DFT results

- Co4NbLu in F-43m: TM unit-cell volume 312.5 Å³, number of atoms in the cell 24
- Cd2SnS3 in I4/mmm: LDA unit-cell volume 244.7 Å³, number of atoms in the cell 12
- ScAuTe2 in R-3m: vdW-DF unit cell volume (hexagonal axes, Z = 3) 346.6 Å³
- InMg6LiO8 in P4/mmm: MACE-MPA-0 (machine-learned potential) volume of the unit cell 161.9 Å³, number of formula units Z 1
- BeLi2Si in F-43m: r2SCAN cell volume V (16 atoms) 187.1 Å³
- Pt4Nb in I4/m: HSEsol volume of the unit cell (Z = 2) 151.2 Å³, volume per atom 15.12 Å³
- RuTiNbC in P-6m2: r2SCAN+SOC unit-cell volume 105.4 Å³, number of atoms in the cell 8
- Zn4Mg3S5Se2 in R3m: PBEsol conventional cell volume (hexagonal axes, 42 atoms) 902.8 Å³
- Cs2PdCl4 in P4/mmm: PBEsol unit cell volume (7 atoms) 249.9 Å³
- CaSr3Se4 in Cmmm: PET-OMAD-S+D3(BJ) (machine-learned potential) unit cell volume 439.3 Å³, number of formula units Z 2
- RuNi8 in I4/mmm: r2SCAN volume of the conventional unit cell (18 atoms) 197.8 Å³
- hexagonal strontium aluminate in P6322: PBEsol cell volume 194.7 Å³, number of formula units Z 2
- PdPt2Se6 in P-31m: rev-vdW-DF2 volume of the conventional unit cell (Z = 1) 187.2 Å³, volume per atom 20.80 Å³
- Ni2Cu2AgCa in Imm2: PBEsol cell volume (12 atoms) 168.2 Å³
- Pd6Sb2P in P-62m: PBEsol cell volume 145.2 Å³, number of formula units Z 1
- GaInO3 in Cm: MACE-MPA-0+D3(BJ) (machine-learned potential) volume of the unit cell 243.5 Å³, number of atoms in the cell 20